At the r2SCAN level, rhombohedral ordered Ba₀.₅Ca₀.₅Au₂Sn in R3̄m shows a convex hull distance ΔE_hull of 110 meV per atom, a cohesive energy of 3.62 eV/atom, a DOS at the Fermi level of 0.43 per eV per atom, a bare Sommerfeld coefficient of 4.04 mJ/(mol K²), a density ρ of 10.15 g/cm^3 and an E_form (SOC) of -0.562 eV/atom.

According to r2SCAN, tetragonal Fe4 Ir1 Ti5 in P4/mmm has a convex hull distance ΔE_hull of 19 meV per atom, a cohesive energy of 5.31 eV/atom, a DOS at the Fermi level of 0.55 per eV per atom, a bare Sommerfeld coefficient of 13.0 mJ/(mol K²), a density ρ of 7.93 g/cm^3 and an E_form (SOC) of -0.385 eV/atom.

According to r2SCAN, monoclinic Au1 Ni2 Pt6 in C2/m has a convex hull distance ΔE_hull of 55 meV per atom, a cohesive energy of 5.24 eV/atom, a DOS at the Fermi level of 0.64 per eV per atom, a bare Sommerfeld coefficient of 13.50 mJ/(mol K²), a density ρ of 18.49 g/cm^3 and an E_form (SOC) of -0.028 eV/atom.

At the r2SCAN level, orthorhombic Cu1 Li1 Pu2 S5 in Cmc2₁ shows a convex hull distance ΔE_hull of 39 meV per atom, a cohesive energy of 4.47 eV/atom, a DOS at the Fermi level of 0.63 per eV per atom, a bare Sommerfeld coefficient of 13.41 mJ/(mol K²), a density ρ of 7.09 g/cm^3 and an E_form (SOC) of -1.502 eV/atom.

According to r2SCAN, tetragonal Rh15 Sn1 Ti4 in P4/mmm has a convex hull distance ΔE_hull of 2 meV per atom, a cohesive energy of 5.78 eV/atom, a DOS at the Fermi level of 0.85 per eV per atom, a bare Sommerfeld coefficient of 40.0 mJ/(mol K²), a density ρ of 10.85 g/cm^3 and an E_form (SOC) of -0.592 eV/atom.

According to r2SCAN+rVV10, VMo3Se8 in P-6m2 has a convex hull distance ΔE_hull of 3 meV per atom, a cohesive energy of 4.49 eV/atom, a DOS at the Fermi level of 0.05 per eV per atom, a bare Sommerfeld coefficient of 1.3 mJ/(mol K²) and a density ρ of 6.50 g/cm^3.

At the r2SCAN level, tetragonal Ga1 La1 Mg2 Sn1 in I4mm shows a convex hull distance ΔE_hull of 20 meV per atom, a cohesive energy of 3.23 eV/atom, a DOS at the Fermi level of 0.61 per eV per atom, a bare Sommerfeld coefficient of 7.20 mJ/(mol K²), a density ρ of 5.05 g/cm^3 and an E_form (SOC) of -0.540 eV/atom.

At the r2SCAN+rVV10 level, rhombohedral As2 Ga1 Rb5 in R3̄m shows a convex hull distance ΔE_hull of 133 meV per atom, a cohesive energy of 2.02 eV/atom, a DOS at the Fermi level of 0.34 per eV per atom, a bare Sommerfeld coefficient of 6.40 mJ/(mol K²) and a density ρ of 2.35 g/cm^3.